First-principles data

GGA-PBE run on CePt2Al2 [P4/nmm] finished: cell volume per atom = 19.1 Å³ per atom